{"compound": "francium iridium fluoride FrIrF6", "space_group": "R-3, #148", "method": "GGA-PBEsol", "remark": "another spin order may be lower", "net moment per formula unit [μB]": 2.0}
{"compound": "sodium platinum phosphide NaPt3P", "space_group": "P4/nmm, #129", "method": "GGA-PBEsol", "net moment per formula unit [μB]": 0.00}
{"compound": "HfB2O5", "space_group": "C2/c, #15", "method": "r²SCAN", "net moment per formula unit [μB]": 0.00}
{"compound": "layered Li2MnO3", "method": "PBE+U", "remark": "other calculations of this phase find no net moment", "net moment per formula unit [μB]": 3.0}
{"compound": "intermetallic Zr2PdAl3", "space_group": "R-3m, #166", "method": "r²SCAN", "net moment per formula unit [μB]": 1.75}
{"compound": "AmMo2Si2C", "space_group": "P4/mmm, #123", "method": "r²SCAN", "net moment per formula unit [μB]": 6.19}
{"compound": "LaYCrO6", "space_group": "Pc", "method": "r²SCAN", "net moment per formula unit [μB]": 0.00}
{"compound": "intermetallic Ir2Cu2Zn3", "space_group": "Ibam, #72", "method": "r²SCAN", "net moment per formula unit [μB]": 0.00}
{"compound": "lithium manganese fluoride LiMn2F7", "space_group": "C2/c, #15", "method": "r2SCAN+U", "net moment per formula unit [μB]": 8.0}
{"compound": "BaSiO3", "space_group": "C2/c, #15", "method": "r²SCAN", "net moment per formula unit [μB]": 0.00}
{"compound": "intermetallic Fe5Ni", "space_group": "C2/m, #12", "method": "GGA-PBEsol", "remark": "another spin order may be lower", "net moment per formula unit [μB]": 13.09}
{"compound": "Ba3Ga4O9", "space_group": "P-1", "method": "HSE", "net moment per formula unit [μB]": 0.00}
{"compound": "intermetallic Sc5Co2AuIn2", "space_group": "P4/mbm, #127", "method": "r²SCAN", "net moment per formula unit [μB]": 0.00}
{"compound": "erbium rhodium boride ErRh4B4", "space_group": "Ccce, #68", "method": "r²SCAN", "remark": "4f moments left out", "net moment per formula unit [μB]": 0.00}
{"compound": "strontium iron niobium oxide Sr2FeNbO6", "space_group": "Fm-3m, #225", "method": "HSE", "remark": "not the ground state; doubtful: two programs disagree under PBEsol", "net moment per formula unit [μB]": 5.0}
{"compound": "intermetallic Fe3Ir2PdNi6", "space_group": "Pmm2, #25", "method": "TM", "remark": "another spin order may be lower", "net moment per formula unit [μB]": 13.82}
{"compound": "barium strontium nickel sulfide BaSr2NiS4", "space_group": "C2/c, #15", "method": "vdW-DF-cx", "remark": "not the ground state", "net moment per formula unit [μB]": 2.0}
{"compound": "Mn4Fe3B4", "space_group": "P-4m2", "method": "r²SCAN", "net moment per formula unit [μB]": 16.02}
{"compound": "intermetallic MnPdAl", "space_group": "P4/mmm, #123", "method": "r²SCAN", "remark": "the magnetic order is undecided", "net moment per formula unit [μB]": 4.06}
{"compound": "LiNiI3O9", "space_group": "P-1, #2", "method": "PBE+U", "net moment per formula unit [μB]": 0.00}
{"compound": "intermetallic SrMnAl3", "space_group": "Pm-3m, #221", "method": "r²SCAN", "net moment per formula unit [μB]": 0.00}
{"compound": "Ag4MnIr3(SO4)8", "space_group": "P-1, #2", "method": "r2SCANh", "net moment per formula unit [μB]": 6.00}
{"compound": "magnesium nickel oxide MgNiO2", "space_group": "P4/mmm, #123", "method": "rev-vdW-DF2", "net moment per formula unit [μB]": 0.34}
{"compound": "VBe8Si7As12P4", "space_group": "P1", "method": "r²SCAN", "remark": "the magnetic order is undecided", "net moment per formula unit [μB]": 1.00}